DFT results

As₂Zn in P2₁/c, O on the As site, Wyckoff site 4e at 0.07, 0.74, 0.89, growth conditions giving the lowest defect formation energy
functional: r2SCAN with HSE06 band edges
formation energy with Fermi level at valence band top (charge +1): 2.09 eV
formation energy with Fermi level at valence band top (charge 0): 2.13 eV
formation energy with Fermi level at valence band top (charge -1): 2.48 eV

PRhSb in P2₁/c, C on the P site, at the defect's most favorable μ limit
functional: r2SCAN with HSE06 band edges
formation energy with Fermi level at valence band top (charge 0): 3.75 eV
formation energy with Fermi level at valence band top (charge -1): 3.76 eV